DFT results

monoclinic BaAg2SnF8 (P2/m) by r2SCAN meta-GGA → average Bader charge of Ag 0.80 e, average Bader charge of Ba 1.73 e, average Bader charge of Sn 2.82 e, average Bader charge of F -0.77 e